r2SCAN+rVV10 run on KThCl5 [C2/c] finished: electrons per atom (filled shells, K 3p) = 6.0, band centre from the valence band top (filled shells, K 3p) = -11.17 eV, electrons per atom (filled shells, Th 6d) = 2.0, electrons per atom (filled shells, Th 5f) = 0.6, band centre from the valence band top (filled shells, Th 5f) = -0.80 eV, electrons per atom (filled shells, Cl 3p) = 5.4
HSE06 run on InB3N4 [Pm] (remark: without LO-TO splitting) finished: top optical phonon = 1261 cm⁻¹
Meep, on r2SCAN with the gap of HSE06 run on Ga22O5Se23 [Cm], gap: HSE06 finished: mask's difference in best focus between two pitches = 5.6 nm, contrast of the mask's dense lines = 96.1 %
r2SCAN+rVV10 with HSE06 band edges run on K3OI [Pm-3m], N on the O site finished: transition level above valence band (+1/0) = 0.76 eV, transition level below conduction band (+1/0) = 1.61 eV
v2-sregTM run on Sr2Fe2OS2Cl2 [I4/mmm], uniaxial ε_[001] = +2%, ε_⊥ = 0 finished: density of states within about 0.2 eV of the Fermi level = 0.431 states/eV per atom, spin polarisation near the Fermi level = -57.39 %, largest spin moment on one atom = 3.513 μB
r2SCAN+U run on NiTeO4 [P2_1/c] finished: energy above hull = 0.0 meV/atom, density = 6.29 g/cm³, formation energy with spin-orbit coupling = -1.208 eV/atom
r2SCAN run on Pd5AgSi [P4/mmm] finished: permittivity at 633 nm (ε1) = -5.6, permittivity at 633 nm (ε2) = 18
HSE06 run on CsRbSrF4 [I4mm] finished: calculated least direct gap = 7.54 eV, calculated band gap with spin-orbit coupling = 7.53 eV
r2SCAN run on Sc6MgHf2 [P-6m2] finished: volume = 24.2 Å³ per atom
HSE06 run on Ba3CaSn3 [Cmcm] finished: calculated band gap with spin-orbit coupling = 0.00 eV
r2SCAN+rVV10 run on ErMg(100)/LaRhO3(100) stack finished: shortest distance across = 2.11 Å, interface dipole = -1.37 eV
r2SCAN+rVV10 run on C7H11MnN5O7 [P-1] finished: elastic constant (C45) = 0.7 GPa, elastic constant (C46) = -1.6 GPa, elastic constant (C56) = -0.9 GPa
LDA+U+SOC run on GdH2O2Cl [P2_1/m], Hf on the Gd site, 1 in every 4 substituted (remark: doubtful) finished: net spin moment of the cell = 21.75 μB, largest spin moment on one atom = 6.870 μB, largest orbital moment on one atom, in size = 0.085 μB
r2SCAN run on CaNi2O3 [Pmmn], using the CaCu2O3 cell parameters finished: net moment = 0.24 μB per atom
r2SCAN shifted to the HSE06 gap run on Ba2Zn2P2O [C2/m] finished: refractive index at long wavelengths = 2.75, electronic permittivity = 7.56, refractive index at 589 nm = 3.11, birefringence at long wavelengths = 0.223, birefringence at 589 nm = 0.375, onset of direct absorption at 1 per μm = 2.17 eV
PET-OMat-S (machine-learned potential) run on spinel MgTi2O4, (110) plane strained biaxially by +3%, remaining dimensions unchanged finished: energy relative to the unstrained cell = 20.34 meV/atom, mean in-plane stress, positive in tension = 9.211 GPa
r2SCAN+U run on Sr5Ca3Mn7TiO24 [Cm] finished: energy above hull = 38 meV/atom, density = 5.26 g/cm³
r2SCAN+rVV10 run on Ag3CuIn4Te8(101) slab [P-4], AgCu-terminated, with 2 Te and Ag beneath, from the bulk band edges finished: surface electron affinity = 4.57 eV
r2SCAN run on Ba3Sn2(102) slab [P4_32_12] finished: surface energy = 0.49 J/m²
OFR2 run on MgPd5Al4 [P4/mmm], ε_biax = -1% in the (100) plane finished: calculated band gap = 0.00 eV
r2SCAN run on Mg4CuAg3 [P4/mmm] finished: unscreened plasma energy of free electrons = 8.37 eV, least unscreened plasma energy over polarisations = 8.20 eV, lowest plasmon = 8.76 eV, plasmonic quality −ε1/ε2 at 633 nm = 0.62, sunlight absorbed by an opaque piece = 18 %, daylight through a 10 nm film = 20 %
r2SCAN+U+rVV10 run on Mg5FeCl12 [C2/m] finished: energy of formation = -2.00 eV per atom
PBEsol run on InGaAs2 [P3m1] finished: lowest optical phonon at the zone centre (negative if imaginary) = 30.12 cm⁻¹, mean lattice thermal conductivity at 300 K = 13.03 W/(m K), lattice thermal conductivity across the c axis at 300 K = 14.40 W/(m K), mean lattice thermal conductivity at 300 K with a single isotope of each element = 13.10 W/(m K) [measured: In0.5Ga0.5As (alloy, F-43m): thermal conductivity = 0.05 W/(cm K) (polycrystal, lattice part, minimum of the alloy series)]
r2SCAN + SOC run on CsTlSnBr6 [P312] finished: valence spin splitting = 76 meV, conduction spin splitting = 0.00 meV
r2SCAN run on HfNi2Zn [P4/mmm] finished: elastic Debye temperature = 314.3 K
PBEsol run on MoCr2C [Cmcm] finished: volume = 10.3 Å³ per atom
r2SCAN run on W4Mo3Cr [P4/mmm] finished: density = 14.6 g/cm³
r2SCAN+rVV10 run on Pb3O2(SO3) [Cmc2_1] finished: hole mass (along c) = 1.6 m_e, hole mass (along a) = 20 m_e, hole mass (along b) = 20 m_e
r2SCAN+U run on MnInCr2O6 [P1] finished: mean phonon frequency (Mn) = 272 cm-1, mean phonon frequency (In) = 174 cm-1, mean phonon frequency (Cr) = 312 cm-1, mean phonon frequency (O) = 458 cm-1
r2SCAN run on Ti4GeSi7 [I2_12_12_1] finished: shear modulus = 118 GPa, Young's modulus = 279 GPa
r2SCAN+rVV10 run on NH4K5Zn4Sn5S17 [I-4m2] finished: energy above hull = 17 meV/atom, cohesive energy = 3.48 eV/atom, density = 3.01 g/cm³, formation energy with spin-orbit coupling = -0.838 eV/atom
r2SCAN run on Ti2VPtC [P4/mmm] finished: net moment = 0.00 μB per atom